First-principles data

r²SCAN+U run on Na3NiGa2O6 in C2/m finished: magnitude of e²qQ/h at the Ga site = 17.0 MHz, highest nuclear quadrupole resonance frequency of gallium = 8.99 MHz
r²SCAN+D4 run on lutetium tritelluride in P21, no. 4 finished: density ρ = 6.84 g/cm³, energy above the lowest-energy combination of other phases = 104 meV/atom, total DOS at the Fermi energy = 0.15 per eV per atom
r²SCAN+U run on SrLaNbVO6 in Pc, no. 7 finished: max. atomic moment = 2.02 μ_B, magnetisation μ0M = 0.00 T, ferromagnetic stabilization energy relative to the lowest competing magnetic order = -39 meV per magnetic atom
r²SCAN+rVV10 run on amorphous Zn23.3Sn11.4In5.1Ga2.5O57.6 (remark: a learned potential made the glass) finished: density ρ = 6.050 g/cm³, Young's modulus of elasticity = 104.553 GPa, mean cationic coordination number ⟨CN⟩ = 4.783, average bond distance = 2.027 Å, ΔE_form = -1.684 eV per atom
r²SCAN run on Ag8ZnGa2 in C2/m, no. 12 finished: plasma frequency ωp = 6.86 eV, √⟨v_F²⟩ = 11.1 ×10⁵ m/s, resistivity–mean free path product (ρλ) = 12.1 ×10⁻¹⁶ Ω m², minimum plasma frequency = 6.44 eV, largest principal value of ωp = 7.19 eV, electrical resistivity times electron mean free path (ρ·λ) for transport along the best axis = 11.3 ×10⁻¹⁶ Ω m²
PET-OMAD-S (machine-learned potential) run on (110) Zr4AuIn3 surface in P4/mmm, no. 123, thickness t = 4.4 Å finished: surface formation energy = 1.4 J/m2
r²SCAN run on ScMn6As4 in P-6m2, no. 187 finished: mean Bader effective charge QB of Sc = 1.60 e, mean Bader effective charge QB of Mn = 0.65 e, mean Bader effective charge QB of As = -1.38 e
r²SCAN run on Al3Ag on amorphous SiO2 (remark: a learned potential made the glass) finished: Φm,eff = 3.910 eV, vacuum WF of the gate electrode with the dielectric removed = 4.186 eV, unrelaxed Wad = 0.533 J/m2
r²SCAN run on LaCuAu in P-6m2, no. 187 finished: rigidity modulus = 19.1 GPa, Young's modulus of elasticity = 53.3 GPa, Poisson's ratio ν = 0.39, density ρ = 9.79 g/cm³, bulk modulus B = 77.8 GPa, universal anisotropy index A^U = 0.57
r²SCAN, with independent particles run on Sc2Zn16Ge in R3m finished: imaginary refractive index k of the film at 193 nm = 2.21, film refractive index at 193 nm = 0.40
r²SCAN+rVV10 run on RbLi2Bi2SbTe3Se3 in C2/m, no. 12 finished: formation enthalpy = -0.7 eV per atom
r²SCAN run on DyPdSn in Pnma, no. 62 finished: C11 = 150 GPa, C12 = 53.8 GPa, C13 = 62.1 GPa, C22 = 167 GPa, C23 = 109 GPa, C33 = 167 GPa
r²SCAN run on potassium bromate in R3m, no. 160 finished: highest infrared-active longitudinal optical mode frequency = 840 cm-1
r²SCAN+rVV10 run on Im-3m Mo(110) on P-4m2 InGaSb2(100) [zincblende (110)] (remark: this method failed a lab check: work of separation) finished: work of separation = 2.41 J/m2
r²SCAN run on ordered MgGa1.5Al1.5 in Pmmm, no. 47 finished: imaginary part of the interband dielectric function at 3 eV = 8.6, imaginary part of the interband dielectric function at 5 eV = 1.6
r²SCAN+U run on Li4MnTiW2O12 in P1, no. 1 finished: size of the spin moment per manganese atom with spin-orbit interaction included = 2.55 μ_B
r²SCAN with HSE06 band edges run on HfZrO4 in Cmmm, As on Zr's site finished: (+/−) defect level above the top of the valence band = 2.69 eV, (+/−) defect level below the bottom of the conduction band = 2.61 eV
r²SCAN+rVV10 run on SnSe2 monolayer/WSi2(110) interface (remark: the sheet didn't stay whole) finished: work per unit area to rigidly separate the interface = 1.594 J/m2, interface distance d = 2.456 Å, work function Φ of the contact = 4.279 eV, vacuum-level shift ΔE_vac upon sheet adsorption = 0.559 eV
r²SCAN run on (001) CuIn5Se4S4 surface in P-42m, no. 111 finished: surface IP = 6.3 eV
r²SCAN run on Ti2CoIr2CuGa2 in P-4m2, no. 115 (remark: metallic, and in good metals electrons carry most of the heat) finished: ratio of bulk to shear moduli (K/G) = 2.97, vl = 5.11 km/s, transverse speed of sound = 2.46 km/s, average sound velocity = 2.77 km/s, T_Debye = 344 K, κ_min = 0.97 W/(m·K)
r²SCAN run on Mg2NbIr2 in Cmmm finished: density of states at the Fermi level with spin-orbit coupling = 0.53 per eV per atom, cohesive energy per atom with spin-orbit coupling (SOC) = 4.94 eV per atom
PBEsol run on MgBe3Se4 in P63mc, no. 186 finished: bulk modulus = 69 GPa
r²SCAN run on pseudocubic Si3P4 in P-43m, no. 215 finished: mean atomic volume = 19 Å^3/atom
r²SCAN run on ZrNbW4 in F-43m, no. 216 finished: Zr 4d projected DOS at the Fermi level (states/eV per Zr atom) = 0.36, Nb 4d projected DOS at the Fermi level (states/eV per Nb atom) = 0.42, W 5d projected DOS at the Fermi level (states/eV per W atom) = 0.37